Simulation summary

| crystal | space group | theory | formation energy [eV/atom] |
|---|---|---|---|
| Ba3CaN2O | P4/mmm | r2SCAN meta-GGA | -1.05 |
| NaBiB₂O₅ | C2 | r2SCAN meta-GGA | -2.12 |
| CaFe5O7 | Cmcm | r2SCAN+U | -1.82 |
| C₁₈H₄F₄N₄Se₄ | P-1 | r2SCAN+D4 | -0.09 |
| Ag₂HgGeS₂Te₂ | C2 | r2SCAN meta-GGA | -0.21 |
| Mg₂Cd₂ZnTe₅ | Imm2 | PET-MAD-S 1.6 (machine-learned potential) | -0.78 |
| KAgSnCl₆ | P312 | HSE06 hybrid DFT | -1.21 |
| Y₆RuS₄ | Cmcm | r2SCAN meta-GGA | -1.74 |